Ba3Sn2 in #127
functional: r2SCAN+rVV10
computed energy gap: 0.00 eV

hafnium(IV) silicate in #216, uniaxial strain ε = -2.4% along [110]
functional: DFT (PBEsol)
computed lowest direct bandgap: 4.854 eV

Al4GaPAs4 in #160
functional: GFN1-xTB (tight binding)
bulk modulus B: 66 GPa

double perovskite Ba2ScSbO6, Sb_Sc center
functional: r2SCAN with HSE06 band edges
remark: further charges may be stable
emission bandwidth at 300 K for hole capture by a center of charge 0: 0.65 eV

SrBeSi2As4 in #82
functional: PET-MAD-S 1.6 (machine-learned potential)
lowest optical-branch frequency at the BZ center (negative for an imaginary mode): 48.33 cm⁻¹

ScGeSe3 in #36
functional: r2SCAN+rVV10
average volume per atom: 23.9 Å³ per atom

trilithium borate in #14, 300 K
functional: DFT (r2SCAN)
phononic part of the thermal conductivity: 7.4 W/(m·K)
kL (no isotope scattering): 7.5 W/(m·K)
κL at 100 nm grain size: 5.4 W/(m·K)
thermal diffusivity due to phonons: 2.4 mm²/s
constant-volume volumetric heat capacity ρc_v: 3.06 MJ/(m³ K)
specific-heat-weighted anharmonic phonon linewidth in percent of frequency: 2.6

LaCu2Ga2 in #139
functional: DFT (r2SCAN)
unsigned quadrupole coupling constant (QCC) of Cu: 2.62 MHz
highest NQR transition frequency for Cu: 1.31 MHz
Vzz at the Ga nucleus: 2.98 ×10²¹ V/m²
gallium electric field gradient (EFG) asymmetry parameter: 0.00
unsigned quadrupole coupling constant (QCC) of Ga: 12.3 MHz
highest NQR transition frequency for Ga: 6.16 MHz